First-principles data

CsMnCl3 in R-3m, No. 166 by DFT (PBE) => conventional cell volume (hexagonal axes, Z = 9) 1300 Å³, volume per atom 28.88 Å³
Ag2Hg3Se4 in P-43m by r2SCAN+rVV10 => conventional cell volume 239.5 Å³, number of atoms in the cell 9
Ca2InCuP2 in P-6m2 by PBEsol+D3 => conventional cell volume (6 atoms) 121.1 Å³
PbSi23 in P3m1, No. 156 by r2SCAN meta-GGA => conventional cell volume (Z = 1) 499.0 Å³
Zr2Fe3Cu in P6_3/mmc, No. 194 by r2SCAN meta-GGA => conventional cell volume 177.1 Å³, number of atoms in the cell 12, volume per atom 14.76 Å³
BaNiO3 in P6_3mc, No. 186 by r2SCAN meta-GGA (remark: doubtful) => conventional cell volume (Z = 2) 132.2 Å³
AgAlSb4O12 in P2/m, No. 10 by DFT (PBEsol) => conventional cell volume (Z = 1) 213.9 Å³
VBr2 in Pnnm, No. 58 by r2SCAN+U => conventional cell volume 153.3 Å³, number of formula units Z 2, volume per atom 25.55 Å³
W7Re in C2/m, No. 12 by optB88-vdW => conventional cell volume 254.6 Å³, number of formula units Z 2
B2 MgAu by PET-MAD-S 1.6 (machine-learned potential) => conventional cell volume (Z = 1) 35.24 Å³
Sr2Pt3CdSb4 in P-4m2, No. 115 by DFT (PBEsol) => conventional cell volume (Z = 1) 237.6 Å³, volume per atom 23.76 Å³
ScPS in Cmcm, No. 63 by r2SCAN meta-GGA => conventional cell volume 225.7 Å³, number of formula units Z 4, volume per atom 18.81 Å³
Fe2Co5Ni4Pd in C2/m by EAM (force field) => conventional cell volume (Z = 2) 275.9 Å³
SrMg2AsP in Cmmm, No. 65 by HSE06 hybrid DFT => conventional cell volume (20 atoms) 468.9 Å³
CuTlSe2 in P-4m2, No. 115 by BEEF-vdW => conventional cell volume 110.4 Å³, number of formula units Z 1
In7P4As2Sb in Cm, No. 8 by PBE+D3(BJ) => conventional cell volume (Z = 2) 782.8 Å³